At the r²SCAN level, La3CoIn3Si2 (P-62m) shows a mean atoms-in-molecules (AIM) charge on La of 1.35 e, a mean atoms-in-molecules (AIM) charge on Co of -0.66 e, a mean atoms-in-molecules (AIM) charge on In of -0.22 e and a mean atoms-in-molecules (AIM) charge on Si of -1.37 e.

According to r²SCAN, Y6Ge2PSe3 (C2/m) has a mean atoms-in-molecules (AIM) charge on Y of 1.78 e, a mean atoms-in-molecules (AIM) charge on Ge of -2.10 e, a mean atoms-in-molecules (AIM) charge on P of -1.99 e and a mean atoms-in-molecules (AIM) charge on Se of -1.49 e.

At the r²SCAN level, orthorhombic Ca1 Rh3 Sn6 (Cmcm, No. 63) shows a mean atoms-in-molecules (AIM) charge on Ca of 1.41 e, a mean atoms-in-molecules (AIM) charge on Rh of -0.83 e and a mean atoms-in-molecules (AIM) charge on Sn of 0.18 e.

According to r²SCAN, monoclinic Pt1 Si3 Y1 (P2/m, No. 10) has a mean atoms-in-molecules (AIM) charge on Y of 1.73 e, a mean atoms-in-molecules (AIM) charge on Pt of -2.21 e and a mean atoms-in-molecules (AIM) charge on Si of 0.16 e.

At the r²SCAN level, orthorhombic In3 La2 Rh4 (Cmce, No. 64) shows a mean atoms-in-molecules (AIM) charge on La of 1.41 e, a mean atoms-in-molecules (AIM) charge on Rh of -0.90 e and a mean atoms-in-molecules (AIM) charge on In of 0.26 e.

According to r²SCAN, tetragonal Mo1 Pt6 Rh2 (P42/mnm, No. 136) has a mean atoms-in-molecules (AIM) charge on Mo of 1.31 e, a mean atoms-in-molecules (AIM) charge on Rh of 0.08 e and a mean atoms-in-molecules (AIM) charge on Pt of -0.24 e.

According to r²SCAN, Mg2Hf4Zr (Cmmm) has a mean atoms-in-molecules (AIM) charge on Mg of 0.74 e, a mean atoms-in-molecules (AIM) charge on Hf of -0.40 e and a mean atoms-in-molecules (AIM) charge on Zr of 0.12 e.

According to r²SCAN, monoclinic Be3 K4 O5 (C2/c, No. 15) has a mean atoms-in-molecules (AIM) charge on K of 0.83 e, a mean atoms-in-molecules (AIM) charge on Be of 1.73 e and a mean atoms-in-molecules (AIM) charge on O of -1.70 e.

According to r²SCAN, cubic Ga3 Sn1 (Fm-3m, No. 225) has a mean atoms-in-molecules (AIM) charge on Ga of 0.00 e and a mean atoms-in-molecules (AIM) charge on Sn of 0.01 e.

According to r²SCAN, cubic Ca1 Ir1 Pd1 Y1 (F-43m, No. 216) has a mean atoms-in-molecules (AIM) charge on Ca of 1.30 e, a mean atoms-in-molecules (AIM) charge on Y of 1.68 e, a mean atoms-in-molecules (AIM) charge on Ir of -1.86 e and a mean atoms-in-molecules (AIM) charge on Pd of -1.12 e.

According to r²SCAN, orthorhombic Ce1 Gd1 S3 (Pnma, No. 62) has a mean atoms-in-molecules (AIM) charge on Ce of 1.88 e, a mean atoms-in-molecules (AIM) charge on Gd of 1.93 e and a mean atoms-in-molecules (AIM) charge on S of -1.27 e.

According to r2SCAN+rVV10, CsAcSiSe4 (P21/m) has a mean atoms-in-molecules (AIM) charge on Cs of 0.82 e, a mean atoms-in-molecules (AIM) charge on Ac of 2.03 e, a mean atoms-in-molecules (AIM) charge on Si of 2.25 e and a mean atoms-in-molecules (AIM) charge on Se of -1.28 e.